DFT results

With HSE06, we obtain for α-gallium oxide a lattice parameter a of 4.989 Å, a lattice parameter c of 13.46 Å, a density of 6.436 g/cm^3, an avg. NN distance r_NN of 1.926 Å, a distance from oxygen to the closest atom in its first coordination shell of 1.926 Å and a maximum first-shell bond length around oxygen of 2.078 Å. As measured, it has a = 4.979, c = 13.429 Å (α (corundum type), 297 K, X-ray diffraction) and a density of 6.44 g/cm³ (α, X-ray density). With r2SCAN, we obtain for the Ti-V-Sn compound Ti8VSn2 (space group No. 71) a main component V_zz of the EFG tensor at V of -5.90 ×10²¹ V/m², an EFG asymmetry (V) of 0.93, a modulus of the vanadium nuclear quadrupole coupling e²Qq/h of 7.41 MHz, a position of the highest-frequency peak in the vanadium NQR spectrum of 1.44 MHz, a main component V_zz of the EFG tensor at Sn of 5.04 ×10²¹ V/m² and an EFG asymmetry (Sn) of 0.77. With r²SCAN with HSE06 band edges, we obtain for an O self-interstitial in post-perovskite magnesium metagermanate (space group No. 63) a zero-phonon line for electron capture in charge state +1 of 3.27 eV, a lattice relaxation energy for electron capture by the +1 charge state of 1.14 eV, a photoluminescence peak energy for radiative recombination of a conduction-band electron with the defect in charge state +1 of 2.13 eV and a free-to-bound emission linewidth at 300 K (electron capture in charge state +1) of 0.82 eV. Calculations on electrons in CdGaSbTe (space group R3m) with HSE06 with spin–orbit coupling yield a thermoelectric power (TEP) at 300 K with doping of 1e+18 per cubic centimetre of -127 μV/K and a thermoelectric power (TEP) at 300 K with doping of 1e+19 per cubic centimetre of -44 μV/K. Calculations on Tb2Ru3Ge5 (terbium ruthenium germanide) (space group No. 72) with r2SCAN yield a Tb-5d N(E_F) per eV per Tb atom of 0.13, a Ru-4d N(E_F) per eV per Ru atom of 0.21, a Ge-4s N(E_F) per eV per Ge atom of 0.010 and a Ge-4p N(E_F) per eV per Ge atom of 0.086. With r2SCAN, we obtain for the Y-Mg-Ga compound YMg14Ga (space group No. 187) an average Bader charge of Ga of -2.39 e. With r2SCAN, we obtain for calcium magnesium nitride (space group No. 164) (at 600 K) a median mean free path of heat-carrying phonons of 9.6 nm, a median heat-carrier speed of 5.2 km/s and a median lifetime of heat-carrying phonons of 1.8 ps. Calculations on TlReF6 (thallium rhenium fluoride) (space group No. 12) with r2SCAN yield a volume per atom of 16.6 Å³/atom. Calculations on Sc2PdGe (space group Fm-3m) with G₀W₀@r²SCAN yield an inelastic lifetime τ of 2 eV electrons in the G0W0 approximation of 3.3 fs, an electron inelastic mean free path λ at 2 eV in the G0W0 approximation of 1.2 nm, an electron inelastic mean free path λ at 5 eV in the G0W0 approximation of 0.4 nm, a τ_h at 2 eV (G₀W₀) of 4.9 fs and an inelastic mean free path (IMFP) of 2 eV holes from G₀W₀ of 3.7 nm. Calculations on In5AlP2As4 (space group No. 146) with MACE-MPA-0 (machine-learned potential) yield a C44 of 22.86 GPa, a frequency of the highest optical mode at Γ in the computed cell of 362.0 cm-1, a Poisson's ratio from the Hill-averaged bulk and shear moduli of 0.313, a hardness (Vickers, empirical estimate) of 3.870 GPa, an isotropic aggregate V_P of 4.405 km/s and a v_t (polycrystal) of 2.298 km/s. With r²SCAN with HSE06 band edges, we obtain for Ti2FePtSb2 (titanium iron platinum antimonide) (space group No. 122) a p-type Fermi-level pinning energy relative to the valence band maximum of 0.42 eV and an n-type doping limit below the CBM of 0.45 eV. With PBEsol, we obtain for potassium metaarsenate (space group No. 148) a theoretical E_g^dir of 3.339 eV. Calculations on InAl3Te4 (indium aluminum telluride) (space group No. 186) with r²SCAN+rVV10 and r²SCAN yield a maximum thickness-shear-mode (TSM) coupling coefficient k² of 0.2 %, a maximum effective transverse piezoelectric stress constant of a clamped thin film of 0.01 C/m2 and a largest energy harvesting figure of merit e_31,f²/ε of 0 GPa. Calculations on CdFe2PaO6 (cadmium iron protactinium oxide) (space group No. 1) with r²SCAN+U yield a ⟨V_Bader⟩(Cd) of 14.3 Å^3, a ⟨V_Bader⟩(Fe) of 8.7 Å^3, a ⟨V_Bader⟩(Pa) of 16.0 Å^3 and a ⟨V_Bader⟩(O) of 12.7 Å^3. With r²SCAN+rVV10 shifted to the HSE06 gap, we obtain for C8H4Cu3IN8 (space group No. 12) a principal refractive index at 589 nm (axis inclined 27° to c) of 1.92, a refractive index at 589 nm in a direction 62° from the a axis of 2.22 and a refractive index for 589 nm light polarised parallel to the b-axis of 2.35. Calculations on silver gallium selenide (space group No. 115) with GAM yield a total energy with respect to the I-42d structure of 36.73 meV per atom. Calculations on ZrSnGe2O8 (space group Cmmm) (1 + 1 superlattice) with HSE06 yield a volume per atom of 10.8 Å³/atom. Calculations on K2InNpBr6 (space group P21/c) with r²SCAN+U yield a Np spin moment magnitude (with SOC) of 3.65 μB and a net μ_spin (SOC) of 3.88 μB per formula unit. Calculations on Ca2Ir2In3Ge (calcium iridium indium germanide) (space group No. 8) with r2SCAN yield a number of 4s electrons per germanium atom in filled states of 1.5, a band center ε_4s − E_F of occupied Ge states of -8.85 eV, a number of 4p electrons per germanium atom in filled states of 3.0 and a band center ε_4p − E_F of occupied Ge states of -3.37 eV. Calculations on the Sc-Hf-Ir compound ScHfIr6 (space group No. 123) with r2SCAN yield a ⟨V_Bader⟩(Sc) of 8.7 Å^3, a ⟨V_Bader⟩(Hf) of 10.8 Å^3 and a ⟨V_Bader⟩(Ir) of 17.0 Å^3. Calculations on a (0 0 1)-oriented surface of La-Cu-Al compound La2Cu2Al (space group No. 71) with r²SCAN+rVV10 yield a surface energy per unit area of 1.11 J m-2. With r²SCAN+rVV10, we obtain for an isolated sheet of MoSSe (space group No. 51) (2 layers) a surface EA of 4.16 eV. With r2SCAN, we obtain for Sr2Zn2AsP2 (space group C2/m) an incompressibility of 59 GPa. With HISS+SOC, we obtain for chalcopyrite copper gallium telluride (space group No. 122) a volume per atom of 27.3 Å³/atom. With r2SCAN, we obtain for the Zr-Cu-Zn compound ZrCuZn3 (space group No. 11) (remark: metallic, and in good metals electrons carry most of the heat) a ratio of bulk to shear moduli (K/G) of 2.98, a v_l of 4.64 km/s, a speed of sound (transverse waves) of 2.24 km/s, a Debye-averaged speed of sound of 2.51 km/s, a T_D of 302 K and a minimum lattice thermal conductivity of 0.83 W/(m·K). With r²SCAN+rVV10, we obtain for C13H15N5O2S (space group P-1) a ⟨V_Bader⟩(C) of 8.6 Å^3, a ⟨V_Bader⟩(H) of 5.9 Å^3, a ⟨V_Bader⟩(O) of 15.5 Å^3, a ⟨V_Bader⟩(N) of 14.3 Å^3 and a ⟨V_Bader⟩(S) of 31.1 Å^3. Calculations on La12Fe6Ge (lanthanum iron germanide) (space group No. 204) with r2SCAN yield a Fermi-level density of states of 1.00 per eV per atom. Calculations on MgTiSe3 (magnesium titanium selenide) (space group No. 148) with r2SCAN yield a hole conductivity effective mass (directional harmonic mean) of 0.359 mₑ. With HSE06+BSE, we obtain for CuBC4N4 (space group P-43m) (+1.2% biaxial strain in the (111) plane) an electron–hole binding energy of the lowest direct excitonic state of 1.566 eV, a spectral position of the lowest-energy bright exciton of 3.461 eV and a refractive index at 589 nm including excitonic effects of 1.960. Calculations on the Pt-Pd-Ni compound PtPdNi4 (space group No. 216) with mBEEF (remark: doubtful: the cell isn't fully relaxed) yield a DOS within ~0.2 eV of E_F of 0.945 states/eV per atom, a near-E_F spin polarization of -71.12 % and a largest atomic spin magnetic moment of 0.755 μB. Calculations on the Mn-Fe-Al compound MnFe5Al4 (space group No. 47) with r2SCAN yield a theoretical bandgap energy of 0.00 eV. Calculations on TaS4I (space group C2/c) with r²SCAN+rVV10 yield a DOS at E_F with SOC of 0.06 per eV per atom.